crystal, space group, method, result
Sc6InAl5, Immm, r²SCAN, number of 3d electrons per scandium atom in filled states 2.0; band center ε_3d − E_F of occupied Sc states -1.88 eV; number of 5s electrons per indium atom in filled states 1.1; band center ε_5s − E_F of occupied In states -6.47 eV; number of 5p electrons per indium atom in filled states 2.4; band center ε_5p − E_F of occupied In states -2.94 eV
AgCd2GaSe4, Pm, r²SCAN+rVV10, Bader volume averaged over Ag sites 23.0 Å³; Bader volume averaged over Cd sites 22.3 Å³; Bader volume averaged over Ga sites 15.8 Å³; Bader volume averaged over Se sites 32.7 Å³
IrP2, P2_1/c, r²SCAN, elastic stiffness C46 -32.1 GPa
HfNi3Ga2, P6_3/mmc, r²SCAN, DOS(E_F) (with SOC) 0.63 per eV per atom